First-principles data

According to r2SCAN meta-GGA, Ba2PdAu6Si (barium palladium gold silicide) [R-3m] has a conventional cell volume (hexagonal axes, 30 atoms) of 722.8 Å³.
According to r2SCAN meta-GGA, SrAg2S2 [I4/mmm] has a volume of the conventional unit cell (10 atoms) of 214.3 Å³.
At the r2SCAN meta-GGA level, PbSiO4 [I-4] shows a unit cell volume of 214.8 Å³ and a number of formula units Z of 2.
According to rev-vdW-DF2, B20 FeGe [P213] has a volume of the conventional unit cell of 99.60 Å³, a number of atoms in the cell of 8 and a volume per atom of 12.45 Å³.
At the DFT (PBE) level, Fe3Co5 [Pmm2] shows a cell volume V (Z = 1) of 90.69 Å³.
According to DFT (PBEsol), TaNi3 [Pmmn] has a volume of the unit cell of 95.07 Å³ and a number of formula units Z of 2.
According to DFT (PBEsol), body-centered cubic germanium [Im-3m] has a conventional cell volume (2 atoms) of 36.60 Å³ and a volume per atom of 18.30 Å³.
According to PET-MAD-S 1.6 (machine-learned potential), Ga2AlAs3 (gallium aluminum arsenide) [P-3m1] has a unit cell volume (6 atoms) of 112.4 Å³.
At the PET-MAD-S 1.6 (machine-learned potential) level, YRh2B2C [Fmmm] shows a volume of the conventional unit cell (24 atoms) of 295.0 Å³.
At the r2SCAN meta-GGA level, YTc2 intermetallic [Pbcm] shows a conventional cell volume (Z = 8) of 441.6 Å³.
According to r2SCAN+rVV10, C10H18Cl2CoN6 [P-1] has a cell volume of 718.5 Å³, a number of atoms in the cell of 74 and a volume per atom of 9.710 Å³.
At the r2SCAN meta-GGA level, distrontium cuprate [Immm] shows a unit-cell volume (12 atoms) of 173.6 Å³.
According to PET-OMAD-S (machine-learned potential), HfMoN2 [Pnnm] has a unit cell volume of 86.07 Å³ and a number of atoms in the cell of 8.
According to MACE-MPA-0+D3(BJ) (machine-learned potential), CdZn3O4 [R3m] has a cell volume V (hexagonal axes) of 315.6 Å³ and a number of formula units Z of 3.
According to PET-OMAD-S (machine-learned potential), V2WMo2 intermetallic [R-3m] has a cell volume (hexagonal axes, Z = 3) of 216.2 Å³.
According to r2SCAN meta-GGA, Sm2AgIn3 intermetallic [P3m1] has a volume of the conventional unit cell of 154.3 Å³ and a number of atoms in the cell of 6.